DFT results

Mg2AgZn [Pmmm] | r2SCAN | highest NQR line (Zn) 0.302 MHz
cubic Cs2CuSbCl6 | r2SCAN+rVV10 | highest NQR line (Cl) 14.0 MHz
potassium lead hexanitronickelate(II) [#202] | r2SCAN+U | highest NQR line (N) 4.10 MHz | field gradient Vzz (O) -19.6 ×10²¹ V/m² | field gradient's asymmetry (O) 0.60 | quadrupole coupling size (O) 12.1 MHz | highest NQR line (O) 3.42 MHz